Formula & Theory & Remark & Electron barrier height [eV] & Hole barrier height [eV] \\
\hline
MgAg on AlGaN2(0001) & r2SCAN with HSE06 band edges & this method failed its lab check & 2.26 & 1.92 \\